DFT results

## αII-VO5P, interstitial Li
r²SCAN+rVV10 with HSE06 band edges results
zero-phonon line energy E_ZPL for capture of a hole by the defect with charge 0: 2.23 eV
average phonon energy ⟨ħω⟩ for hole trapping at a defect of charge 0: 104 meV
E_em (radiative h⁺ capture, initial charge 0): 1.84 eV

## KZn4P3 [R-3m], C on P's site, site 3b at 0 0 0.5
HSE results
E(0/-) - E_VBM: 0.01 eV
E_CBM - E(0/-): 1.19 eV